First-principles data

PBE gives CeRu4P12 (Im-3) a volume of the unit cell of 533.2 Å³ and a number of atoms in the cell of 34.
r2SCAN predicts that trigonal Ge₃WN₄ (P3m1) has a volume of the unit cell (8 atoms) of 105.8 Å³.
OFR2 predicts that chalcopyrite CdGeP₂ (I4̄2d) has a volume of the unit cell (16 atoms) of 356.5 Å³ and a volume per atom of 22.28 Å³.
PBEsol predicts that orthorhombic Al₆PAs₄Sb (Pmm2) has a volume of the unit cell (Z = 1) of 281.6 Å³ and a volume per atom of 23.47 Å³.